First-principles data

## AlPd5Te (P4/mmm)
r2SCAN meta-GGA results
bare conduction-electron plasma energy E_p: 3.37 eV
−ε′/ε″ (633 nm): 0.54
fraction of incident sunlight absorbed by an opaque specimen: 36 %
VLT (10 nm film): 23 %
width of the hyperbolic frequency range: 0.00 eV
mean imaginary dielectric constant ε₂ due to interband transitions at wavelengths of 800 to 2500 nm: 46

## Y5Se6 (C2/m)
r2SCAN+rVV10 results
bare conduction-electron plasma energy E_p: 4.24 eV
minimum unscreened plasma energy over polarizations: 3.80 eV
lowest-energy plasmon: 1.97 eV
width of the transparency window above the plasmon: 0.88 eV
−ε′/ε″ (633 nm): 0.06
fraction of incident sunlight absorbed by an opaque specimen: 53 %

## Pt3Mg (I4/mmm)
r2SCAN meta-GGA results
bare conduction-electron plasma energy E_p: 4.13 eV
minimum unscreened plasma energy over polarizations: 2.89 eV
lowest-energy plasmon: 20.62 eV
−ε′/ε″ (633 nm): 0.25
fraction of incident sunlight absorbed by an opaque specimen: 33 %
VLT (10 nm film): 16 %

## Ir7Rh2La3 (R-3m)
r2SCAN meta-GGA results
bare conduction-electron plasma energy E_p: 3.20 eV
minimum unscreened plasma energy over polarizations: 3.14 eV
−ε′/ε″ (633 nm): 0.18
fraction of incident sunlight absorbed by an opaque specimen: 35 %
VLT (10 nm film): 15 %
width of the hyperbolic frequency range: 0.00 eV

## Sn8InLa2 (P4/mmm)
r2SCAN meta-GGA results
bare conduction-electron plasma energy E_p: 4.86 eV
minimum unscreened plasma energy over polarizations: 3.85 eV
lowest-energy plasmon: 13.23 eV
−ε′/ε″ (633 nm): 0.60
fraction of incident sunlight absorbed by an opaque specimen: 26 %
VLT (10 nm film): 17 %

## SnIn15Mg4 (P4/mmm)
r2SCAN meta-GGA results
bare conduction-electron plasma energy E_p: 7.08 eV
minimum unscreened plasma energy over polarizations: 6.56 eV
lowest-energy plasmon: 11.37 eV
−ε′/ε″ (633 nm): 2.9
fraction of incident sunlight absorbed by an opaque specimen: 10 %
VLT (10 nm film): 14 %

## Al4Pt3MgSr2 (P-4m2)
r2SCAN meta-GGA results
bare conduction-electron plasma energy E_p: 4.65 eV
minimum unscreened plasma energy over polarizations: 3.09 eV
lowest-energy plasmon: 13.84 eV
−ε′/ε″ (633 nm): 1.0
fraction of incident sunlight absorbed by an opaque specimen: 31 %
VLT (10 nm film): 37 %

## Zn2Pd2CaSr (P-3m1)
r2SCAN meta-GGA results
bare conduction-electron plasma energy E_p: 5.19 eV
minimum unscreened plasma energy over polarizations: 3.32 eV
lowest-energy plasmon: 6.87 eV
−ε′/ε″ (633 nm): 0.79
fraction of incident sunlight absorbed by an opaque specimen: 36 %